Compound & Space group & Functional & Result \\
\hline
Tl$_7$SbH$_{12}$ & Pm, #6 & r2SCAN & states at Fermi level with spin-orbit coupling 0.18 per eV per atom \\
CaY$_4$Pt$_5$ & P4/mmm, #123 & r2SCAN & states at Fermi level with spin-orbit coupling 0.47 per eV per atom; cohesive energy with spin-orbit coupling 5.60 eV/atom \\
Ta$_5$MnRu$_6$ & Immm, #71 & r2SCAN & states at Fermi level with spin-orbit coupling 0.71 per eV per atom; cohesive energy with spin-orbit coupling 6.87 eV/atom \\
Gd$_6$Ni$_2$Sn & Immm, #71 & r2SCAN & states at Fermi level with spin-orbit coupling 0.60 per eV per atom \\
PtPb & P6$_3$/mmc, #194 & r2SCAN & states at Fermi level with spin-orbit coupling 0.49 per eV per atom \\
Ca3Pt2 & R-3 & r2SCAN & states at Fermi level with spin-orbit coupling 0.40 per eV per atom; cohesive energy with spin-orbit coupling 4.17 eV/atom \\
Mg$_3$Pt$_2$Cu & Cmmm, #65 & r2SCAN & states at Fermi level with spin-orbit coupling 0.31 per eV per atom; cohesive energy with spin-orbit coupling 3.82 eV/atom \\
Y$_4$MgAu & F$\bar{4}$3m, #216 & r2SCAN & states at Fermi level with spin-orbit coupling 1.07 per eV per atom \\
HfCu$_2$Zn$_3$ & P6/mmm, #191 & r2SCAN & states at Fermi level with spin-orbit coupling 0.30 per eV per atom; cohesive energy with spin-orbit coupling 3.22 eV/atom \\
Y$_6$AuBi$_2$ & P$\bar{6}$2m, #189 & r²SCAN+rVV10 & states at Fermi level with spin-orbit coupling 0.59 per eV per atom \\
Fe6CoIr & P4/mmm & r2SCAN & states at Fermi level with spin-orbit coupling 0.32 per eV per atom; cohesive energy with spin-orbit coupling 4.97 eV/atom \\
La₂AuN & Pnma & r²SCAN+rVV10 & states at Fermi level with spin-orbit coupling 0.42 per eV per atom \\